First-principles data

At the r2SCAN level, HgSb₂ (Pna2₁) shows a net magnetization of 0.00 μB per atom.
At the r²SCAN+rVV10 level, BaNdAgS₃ (Cmcm) shows a NN Ag–S separation of 2.52 Å, a NN Nd–S separation of 2.85 Å and a NN Ba–S separation of 3.11 Å.
According to r2SCAN, Hf₂Ru (P4/mmm) has an a-axis length of 3.228 Å, a unit cell dimension c of 10.64 Å, a density ρ of 13.72 g/cm3, a mean nearest-neighbour (NN) spacing of 2.844 Å and a mean bond length at the Hf site for 8-fold coordination of 2.947 Å.
At the r2SCAN level, Rb₂Ag₂F₇ (P-1) shows a net magnetization of 0.00 μB per atom.
According to r²SCAN+SOC, valence-band holes in KTlO₂ (R-3m) (remark: The undoped crystal's own electrons and holes change the coefficient by 10 μV/K or more up to 10¹⁸ per cm³ at 900 K, and the second set's often at heavier doping and lower temperature too. Those values hang on the gap, and on giving electrons and holes the same relaxation time. r2SCAN usually makes a gap too narrow. HSE06 gives these bands a gap of 2.04 eV) has a (S²σ/τ)_max at room temperature of 41 ×10¹⁰ W/(m K² s), a (S²σ/τ)_max at T = 600 K of 59 ×10¹⁰ W/(m K² s) and a (S²σ/τ)_max at T = 900 K of 62 ×10¹⁰ W/(m K² s).
According to PET-OMAD-S (machine-learned potential), BaCaAg2P2 (P-3m1) has a VRH shear modulus G of 35.12 GPa, an E_VRH of 88.41 GPa, a C11 of 137.0 GPa, a C12 of 48.01 GPa, a C13 of 36.46 GPa and a C33 of 69.03 GPa.
At the r2SCAN level, Ru2PdPt8 (C2/m) shows a volume dependence of the magnetic moment, ∂ln m/∂ln V of 10.3 and an incompressibility K of 261 GPa.
At the r2SCAN level, CaHfPd₆ (P4/mmm) shows a DOS at E_F with SOC of 0.42 per eV per atom.